According to DFT-r2SCAN, radium platinum oxide (RaPt2O4) (space group Pnma) has a cell volume V (28 atoms) of 460.6 Å³.

According to DFT-r2SCAN, intermetallic ZrPd12Au6 (space group R-3) has a cell volume V (hexagonal axes, 57 atoms) of 909.1 Å³.

At the DFT-PBE level, alpha-CaAlF5 (space group C2/c) shows a cell volume V of 381.1 Å³, a number of atoms in the cell of 28 and a volume per atom of 13.61 Å³.

According to DFT-r2SCAN, intermetallic MnIr4Ga (space group P-3m1) has a cell volume V of 84.12 Å³ and a number of formula units Z of 1.

At the PBE+D3(BJ) level, ReMoS4 (space group P-6m2) shows a cell volume V (6 atoms) of 102.0 Å³ and a volume per atom of 17.00 Å³.

At the mBEEF level, CuCeOTe (space group P4/nmm) shows a cell volume V (Z = 2) of 159.1 Å³.

According to DFT-HSE06, Na8K10Ge16O (space group P1) has a cell volume V of 1073 Å³ and a number of atoms in the cell of 35.

According to DFT-r2SCAN, ScBS3 (space group R-3) has a cell volume V (hexagonal axes) of 610.8 Å³ and a number of atoms in the cell of 30.